[r2SCAN with HSE06 band edges] YRh2/GaSb(001) (remark: this method failed its lab check): n-type Schottky barrier height = 0.12 eV, p-type Schottky barrier height = 0.42 eV
[r2SCAN with HSE06 band edges] V2C/6H-SiC(000-1) (remark: this method failed its lab check): n-type Schottky barrier height = 1.20 eV, p-type Schottky barrier height = 1.71 eV